When YbTcO3 (R3c) is calculated with DFT (r2SCAN), the enthalpy of formation is -2.43 eV atom⁻¹.
We ran DFT (r2SCAN) on antiperovskite Er3AlC and found that its enthalpy of formation is -0.57 eV atom⁻¹.
When Zr3TiTe4 (P-6m2) is calculated with DFT (r2SCAN), the enthalpy of formation is -0.95 eV atom⁻¹.
We ran DFT-LDA on KBa2SbO5 (Immm) and found that its enthalpy of formation is -2.42 eV atom⁻¹.
We ran DFT (r2SCAN) on Ba3Au3Zn2 (Cmcm) and found that its enthalpy of formation is -0.61 eV atom⁻¹.
When Cu2Al2Te3S (C2) is calculated with hybrid DFT (HSE06), the enthalpy of formation is -0.60 eV atom⁻¹.
We ran DFT (r2SCAN) on Li3TmNi8 (R3m) and found that its enthalpy of formation is -0.15 eV atom⁻¹.
We ran DFT (r2SCAN) on La3ThH8 (Pm-3m) and found that its enthalpy of formation is -0.71 eV atom⁻¹.
We ran r2SCAN+U on PuOF2 (C2/c) and found that its enthalpy of formation is -3.69 eV atom⁻¹.
We ran DFT (r2SCAN) on Au5InTe (P4/mmm) and found that its enthalpy of formation is -0.01 eV atom⁻¹.
We ran r2SCAN+U on Ba6UO8 (Fm-3m) and found that its enthalpy of formation is -3.03 eV atom⁻¹.
When Sr2BeSi2O7 (P-421m) is calculated with DFT (r2SCAN), the enthalpy of formation is -3.22 eV atom⁻¹.
We ran r2SCAN+U on K2CaVF6 (Fm-3m) and found that its enthalpy of formation is -3.39 eV atom⁻¹.
When C6H7NS (P-1) is calculated with r2SCAN+rVV10, the enthalpy of formation is -0.03 eV atom⁻¹.
When ZrTiC2 (P-3m1) is calculated with hybrid DFT (HSE06), the enthalpy of formation is -0.95 eV atom⁻¹.
We ran DFT (r2SCAN) on Hg2GeSnBi4 (I-4) and found that its enthalpy of formation is 0.16 eV atom⁻¹.